## Ru2Ge3 (Pbcn), at 600 K
r2SCAN meta-GGA results
phonon frequency below which 50% of the heat is carried: 49 1/cm
phonon frequency below which 90% of the heat is carried: 188 1/cm

## Bi2Ge3O9 (P63/m)
RPBE results
polycrystalline shear modulus G: 21.5 GPa
Young's modulus (isotropic average): 48.4 GPa
Poisson's ratio (polycrystalline average): 0.123
elastic constant C11: 62.7 GPa
elastic constant C12: -0.6 GPa
elastic constant C13: 7.2 GPa

## chalcopyrite BeSiAs2 (I-42d, No. 122)
r2SCAN meta-GGA results
D_calc: 4.10 g/cc
energy above the convex hull of competing phases: -118 meV per atom
energy of cohesion: 3.85 eV atom⁻¹

## RbNa4Cu3F12 (Im-3, No. 204)
r2SCAN meta-GGA results
Cu magnetic moment: 0.51 Bohr magnetons
F magnetic moment: 0.04 Bohr magnetons

## a-Ti0.44Si0.33Ta0.23Ox
r²SCAN+rVV10 results
remark: a learned potential made the glass
material density: 4.222 g/cc
E-modulus: 79.040 GPa
average number of nearest neighbors per cation: 4.788
average bond distance: 1.824 Å
energy of formation from the elements: -3.086 eV atom⁻¹

## Sr2Zn2Ge (C2/m)
r2SCAN meta-GGA results
CIELAB lightness: 74
color coordinate a*: -2
colour coordinate b*: 5
CIELAB chroma C*: 5

## Ca4PbTe5 (I4/mmm, No. 139)
PET-MAD-S 1.6 (machine-learned potential) results
bulk modulus B: 41 GPa

## Ca5Mg3Cl16 (Cm, No. 8)
r²SCAN+rVV10 results
formation energy: -2.56 eV atom⁻¹

## AgAuGa2S4 (I-4, No. 82)
r2SCAN meta-GGA results
density-of-states mass of conduction electrons: 0.14 m0
effective conduction band density of states (300 K): 1.4e+18 cm⁻³
energy difference between the first and second conduction bands: 1.90 eV
m_h: 0.87 m0
hole DOS effective mass: 1.0 m0
effective density of states for holes at T = 300 K: 2.7e+19 cm⁻³

## YP2 (P21/c, No. 14)
r2SCAN meta-GGA results
plasma energy: 0.56 eV
root-mean-square Fermi velocity: 2.81 ×10⁵ m/s
resistivity–mean free path product (ρλ): 455 ×10⁻¹⁶ Ω m²
minimum plasma energy ħω_p: 0.31 eV
largest intraband plasma frequency: 0.67 eV
ρλ product along the best axis: 333 ×10⁻¹⁶ Ω m²

## SrIn2O4 (Pnma), -3% biaxial strain in the (010) plane
HSE06 hybrid DFT results
theoretical smallest direct gap: 3.662 eV
expt.: unstrained SrIn2O4 (tunnel structure, Pnma): band gap 3.6 eV

## SrCaCrNbO6 (Pc)
r²SCAN+U results
G-modulus: 99.4 GPa
E-modulus: 252 GPa
Poisson's ratio: 0.27
D_calc: 5.15 g/cc
incompressibility K: 179 GPa
universal anisotropy factor A_U: 0.03

## Fe7O8 (P-1)
HSE06 hybrid DFT results
theoretical energy band gap: 1.38 eV

## La2Ru2Ga3 (P-1, No. 2)
r2SCAN meta-GGA results
Ru NQCC (absolute value): 154 MHz
highest-frequency Ru NQR line: 43.5 MHz

## Rb6AlSb3 (P21/m, No. 11)
HSE06+SOC results
intrinsic conductivity per unit relaxation time (σ/τ) along the best-conducting principal axis at T = 600 K: 0.0010 ×10¹⁸ per Ω m s
intrinsic conductivity per unit relaxation time (σ/τ) along the best-conducting principal axis at T = 900 K: 0.033 ×10¹⁸ per Ω m s
σ_2/τ (undoped, 600 K): 0.00098 ×10¹⁸ per Ω m s
σ_2/τ (undoped, 900 K): 0.030 ×10¹⁸ per Ω m s
σ_3/τ (undoped, 600 K): 0.00051 ×10¹⁸ per Ω m s
σ_3/τ (undoped, 900 K): 0.015 ×10¹⁸ per Ω m s

## RbLaSe2(10-11)/InP(110) heterojunction
r²SCAN+rVV10 with HSE06 band edges results
valence band step from InP to RbLaSe2: -0.782 eV
conduction band step from InP to RbLaSe2: 0.707 eV